Calculated properties

intermetallic Mo2Os2Ir5Pt (space group C2/m, #12); r²SCAN; unit cell volume 1154 Å³; number of formula units Z 8; volume per atom 14.42 Å³
RaAg2SiTe4 (space group I222, #23); r²SCAN; unit cell volume (16 atoms) 542.2 Å³
Cu2HgGeSTe2Se (space group Cm); r²SCAN; unit cell volume (16 atoms) 400.4 Å³
Sr2TeSe2 (space group I4/mmm); LAK; unit cell volume (Z = 2) 322.6 Å³
intermetallic TiTaWAg (space group P4mm, #99); PBEsol; unit cell volume (4 atoms) 66.19 Å³; volume per atom 16.55 Å³
intermetallic TiCuAl2 (space group P4/mmm, #123); r²SCAN; unit cell volume 57.76 Å³; number of formula units Z 1
tetragonal Heusler Rh2FeSn; BEEF-vdW; unit cell volume 123.9 Å³; number of atoms in the cell 8; volume per atom 15.49 Å³
bismuth iron oxide Bi3FeO7 (space group P21, #4); r2SCAN+U; unit cell volume (22 atoms) 306.7 Å³
VNbCN (space group P3m1); SevenNet-0 (machine-learned potential); unit cell volume 41.70 Å³; number of formula units Z 1
intermetallic W4Ta3Mo9 (space group Pm-3m, #221); r²SCAN; unit cell volume (16 atoms) 257.7 Å³
Er3Ag2Ga9 (space group Immm); r²SCAN; unit cell volume 518.0 Å³; number of formula units Z 2; volume per atom 18.50 Å³
Y2BiInTa2O12 (space group P2/c, #13); r²SCAN; unit cell volume 454.3 Å³; number of formula units Z 2
strontium osmium oxide SrOs2O6 (space group P-31m, #162); r²SCAN; unit cell volume (Z = 1) 125.0 Å³
cesium rubidium gallium sulfide CsRb3Ga4S8 (space group C2, #5); PET-OMat-S (machine-learned potential); unit cell volume 997.0 Å³; number of formula units Z 2; volume per atom 31.16 Å³
lithium bismuth antimonide Li9Bi2Sb (space group Immm, #71); r2SCAN+D3(BJ); unit cell volume 423.2 Å³; number of atoms in the cell 24
Cs2CaMnBr6 (space group P-3m1); r²SCAN; unit cell volume 357.3 Å³; number of atoms in the cell 10
intermetallic CaLa2Co4Ga2 (space group C2/m, #12); r²SCAN; unit cell volume 358.4 Å³; number of formula units Z 2
YMnCo4 (space group I-4m2); r²SCAN; unit cell volume (12 atoms) 167.6 Å³
chromium titanium nitride CrTi15N8 (space group Imm2, #44); r²SCAN; unit cell volume (Z = 2) 583.2 Å³
orthorhombic zinc silicon nitride (space group Pna21, #33); PBEsol; unit cell volume (16 atoms) 164.1 Å³
sodium silver oxide Na3AgO2 (space group Ibam, #72); vdW-DF-cx; unit cell volume (24 atoms) 360.9 Å³
zinc-blende scandium mononitride (space group F-43m, #216); PBE; unit cell volume 117.2 Å³; number of atoms in the cell 8
Sb3Al2N3P2 (space group Cm, #8); PBEsol; unit cell volume (20 atoms) 383.2 Å³
K2HSI (space group P21/m, #11); MACE-MPA-0+D3(BJ) (machine-learned potential); unit cell volume (Z = 2) 295.6 Å³